compound & symmetry & case & measured & theory & remark & result \\
\hline
tetragonal NbAu$_2$Zn$_3$ & P4/mmm & - & - & PBEsol & - & bulk modulus B 150 GPa \\
monolayer MoTe2 on Pd(110) & - & - & - & r2SCAN+rVV10 & - & unrelaxed work of separation W$_{sep}$ 1.70 J/m^2; interface distance d 2.22 Å; work function Φ of the contact 4.80 eV \\
Ti2WCo & Cmmm & - & - & r2SCAN & - & V/N 14.6 Å^3/atom \\
monoclinic Cs$_2$Cu$_3$CoF$_{12}$ & C2/m & - & - & HSE06 & - & largest magnitude of the magnetisation integrated over one Co-centred atomic sphere 3.15 μ_B; largest magnitude of the magnetisation integrated over one Cu-centred atomic sphere 1.14 μ_B; largest magnitude of the magnetisation integrated over one F-centred atomic sphere 0.15 μ_B \\
tetragonal NaInTe$_2$ & I$\bar{4}$2d & temperature: 300, bands: hse06, carriers: electrons, doping: 19 & - & AMSET without the carriers' screening of phonons (r2SCAN's bands fitted to HSE06's, with spin-orbit coupling) & - & S (AMSET, n$_e$ = 10¹⁹ cm⁻³, T = 300 K) -131 μV/K; AMSET power factor at 300 K and optimal electron doping 2.0 μW/(cm K²); maximum n-type power factor along the best axis at 300 K (AMSET) 2.1 μW/(cm K²); AMSET n-type PF_best/PF_worst at 300 K and the optimal doping for the best axis 1.2; peak n-type ZT at 300 K with an assumed lattice thermal conductivity 0.06 \\
Sb2Se2S & Pnma & - & - & r2SCAN+rVV10 & - & crystallographic density D$_x$ 5.45 g/cm3; formation energy with respect to competing phases 5 meV atom⁻¹; cohesive energy E$_c$ 3.09 eV/atom \\
monoclinic silicon arsenide & - & evaluated at temperature T = 600 K & - & r2SCAN+rVV10 & - & phonon frequency below which 50% of the heat is carried for a grain size of 100 nm 75 1/cm; phonon frequency below which 90% of the heat is carried for a grain size of 100 nm 140 1/cm \\
tetragonal SnF$_4$(001)/hexagonal CdS(10$\bar{1}$0) interface & - & - & - & r2SCAN+rVV10 with HSE06 band edges & - & band offset VBM(SnF$_4$) − VBM(CdS) -4.93 eV; band offset CBM(SnF$_4$) − CBM(CdS) -1.57 eV \\
monoclinic Ra$_2$P$_2$S$_6$ & P2$_1$/c & - & - & r2SCAN+rVV10 & - & P 3p electron count per atom (filled states) 3.0; S 3p electron count per atom (filled states) 4.8; VBM-referenced center of mass of the occupied S 3p partial DOS -1.83 eV \\
Ru2AlSn & P4/mmm & - & - & r2SCAN & - & PDOS(E$_F$) of ruthenium 4d orbitals per eV per atom of Ru 0.50; PDOS(E$_F$) of aluminum 3p orbitals per eV per atom of Al 0.099; PDOS(E$_F$) of tin 5s orbitals per eV per atom of Sn 0.004; PDOS(E$_F$) of tin 5p orbitals per eV per atom of Sn 0.093 \\
orthorhombic Pu (plutonium) & Fddd & +2.4% biaxial strain parallel to (010) & - & r2SCAN & - & DOS near E$_F$ (about ±0.2 eV) 2.054 states/eV per atom; mean Fermi velocity ⟨v$_F$⟩ 2.485 10⁵ m/s; strain energy 24.97 meV atom⁻¹; average of the two in-plane principal stresses (tension taken as positive) 9.330 GPa \\
NaCl-type thorium monosulfide & - & - & - & r2SCAN & - & shortest Th–S bond length 2.86 Å \\
orthorhombic MgPtPdSi & Pmmm & - & - & PBEsol & - & DOS near E$_F$ (about ±0.2 eV) 0.417 states/eV per atom; mean Fermi velocity ⟨v$_F$⟩ 6.765 10⁵ m/s; shear modulus (VRH average) 43.78 GPa; Hill-averaged Young's modulus 120.7 GPa; free-carrier plasma energy averaged over all directions 6.770 eV; ⟨ρλ⟩ (orientational average) 9.447 10⁻¹⁶ Ω m² \\
La4SnAsTe2 & P2/m & - & - & r2SCAN+rVV10 & - & formation enthalpy -1.66 eV/atom \\
monoclinic Tl$_2$Mn(SeO$_4$)$_2$·6H$_2$O & P2$_1$/c & - & refractive index = 1.6276 (single crystal, at 589 nm, least principal value), size of the birefringence = 0.0255 (monoclinic Tutton's salt, single crystal, at 589 nm) & r2SCAN+U shifted to the HSE06 gap & - & long-wavelength index of refraction 1.67; electronic contribution to the dielectric constant 2.80; refractive index at 589 nm 1.70; Δn(λ → ∞) 0.009; birefringence Δn at 589 nm 0.009; Abbe's number 40 \\
rhombohedral RbHoSe$_2$(10$\bar{1}$4)/rhombohedral RbLuSe$_2$(10$\bar{1}$4) & - & - & - & r2SCAN+rVV10 & - & work of separation W$_{sep}$ 0.931 J/m^2; minimum distance across the interface d$_{min}$ 2.83 Å; interfacial dipole shift -0.0189 eV \\
cubic Sr$_2$CaMoO$_6$ & Fm$\bar{3}$m & CB electrons & - & HSE06 with spin–orbit coupling & - & (S²σ/τ)_max at T = 300 K 20 ×10¹⁰ W/(m K² s); (S²σ/τ)_max at T = 600 K 53 ×10¹⁰ W/(m K² s); (S²σ/τ)_max at T = 900 K 76 ×10¹⁰ W/(m K² s) \\
alpha-pentatantalum trisilicide & I4/mcm & - & formation enthalpy = -76 kcal/mol (298 K) & PET-MAD (a learned potential that was trained on r2SCAN), at its own relaxed structure and not DFT's & - & formation enthalpy -0.67 eV/atom \\
RbLuHgS3 & Cmcm & - & - & r2SCAN+rVV10 & - & energy above the convex hull 46 meV atom⁻¹; cohesive energy E$_c$ 4.02 eV/atom; crystallographic density D$_x$ 5.96 g/cm3; energy of formation including the spin-orbit interaction -1.461 eV/atom \\
tetragonal MnPt$_3$ & I4/mmm & - & - & r2SCAN & - & principal EFG component V$_{zz}$ at the Mn site 0.11 ×10²¹ V/m²; EFG asymmetry (Mn) 0.00; magnitude of the Mn quadrupole coupling constant 0.917 MHz; highest NQR transition frequency for Mn 0.275 MHz \\
tetragonal MgInGaSe$_4$ & I$\bar{4}$ & - & - & r2SCAN+rVV10 & - & electron effective mass 0.22 m₀ \\
hexagonal Pt$_2$In & P6$_3$/mmc & +2% biaxial strain in (0001), no Poisson relaxation & - & MS0 & - & DOS near E$_F$ (about ±0.2 eV) 0.379 states/eV per atom; strain energy 20.04 meV atom⁻¹; average of the two in-plane principal stresses (tension taken as positive) 9.187 GPa \\
Ge$_{0.19}$Sb$_{0.36}$Te$_{0.28}$S$_{0.17}$ glass & - & - & - & r2SCAN+rVV10 & a learned potential made the glass; its conductivities tend to be high & minimum thermal conductivity at 300 K (Cahill-Pohl model) 0.29 W/(m·K); glass-limit thermal conductivity from Cahill's formula for T ≫ Θ$_D$ 0.30 W/(m·K); v$_L$ 2.52 km s⁻¹; transverse sound velocity 1.39 km s⁻¹ \\
triclinic Mg$_2$Cr$_3$O$_8$ & P$\bar{1}$ & - & - & r2SCAN+U & - & bulk modulus B 146 GPa \\